Calculated properties

Calculations on melt-quenched amorphous Zr50Al19B31 (at.%) with r2SCAN (remark: a learned potential made the glass; this method failed its lab check) yield a total thermal conductivity at 300 K of 3.81 W/(m K), an electronic thermal conductivity at 300 K of 3.30 W/(m K) and a vibrational thermal conductivity at 300 K of 0.52 W/(m K). With r2SCAN, we obtain for melt-quenched amorphous Ni61Ta29Si10 (at.%) (remark: a learned potential made the glass; this method failed its lab check) a total thermal conductivity at 300 K of 4.68 W/(m K), an electronic thermal conductivity at 300 K of 4.11 W/(m K) and a vibrational thermal conductivity at 300 K of 0.57 W/(m K). With r2SCAN, we obtain for melt-quenched amorphous Cu58Zr42 (at.%) (remark: a learned potential made the glass; this method failed its lab check) a total thermal conductivity at 300 K of 4.80 W/(m K), an electronic thermal conductivity at 300 K of 4.15 W/(m K) and a vibrational thermal conductivity at 300 K of 0.65 W/(m K). Calculations on glassy Ta71N29 (at.%) with r2SCAN (remark: a learned potential made the glass; some cells are partly ordered; this method failed its lab check) yield a total thermal conductivity at 300 K of 3.99 W/(m K), an electronic thermal conductivity at 300 K of 3.47 W/(m K) and a vibrational thermal conductivity at 300 K of 0.51 W/(m K).